Calculations on BaAu3As3 [Pm-3n] with HSE06 yield a theoretical band gap of 0.00 eV.
Calculations on FePt3O8 [P6_3mc] with r2SCAN yield a states at Fermi level with spin-orbit coupling of 0.20 per eV per atom and a cohesive energy with spin-orbit coupling of 4.32 eV/atom.
With r2SCAN, we obtain for CoNiZn2 [P4/mmm] a lowest optical phonon at the zone centre (negative if imaginary) of 155.3 cm⁻¹.
Calculations on Zr2SeS [Imma] with vdW-DF3-opt1 yield a volume of 18.7 Å³ per atom.